DFT results

Calculations on LaRuSiF (space group P4/nmm, No. 129) with r2SCAN meta-GGA yield a magnetic moment per formula unit of 0.00 μB. Calculations on TiMnRh2 (space group P4/mmm) with GGA-PBEsol (remark: other calculations of this phase find no net moment) yield a net magnetic moment of 4.85 μB per formula unit. With GGA-PBE, we obtain for Ba₃FeHg₁₀ (space group Pmm2, No. 25) (remark: another spin order may be lower) a total magnetization per formula unit of 2.02 μ_B. With GGA-PBEsol, we obtain for NbMo₂Al (space group P4₂/mmc, No. 131) a total magnetic moment of 0.00 μB per formula unit. With PBE+D3, we obtain for spinel FeCr2S4 (space group Fd-3m) (remark: D3 may have made this false) a magnetic moment per formula unit of 2.00 μB. Calculations on Ba₂CuNbO₆ (space group I4₁/amd, No. 141) with r2SCAN meta-GGA yield a total magnetic moment per formula unit of 0.00 μB. Calculations on Li3RhO4 (space group Cmmm) with GGA-PBEsol yield a magnetic moment of 0.00 μB per formula unit. With BEEF-vdW, we obtain for Ba2RuZnO6 (space group Fm-3m) (remark: not the ground state) a magnetic moment of 2.0 μB/formula unit.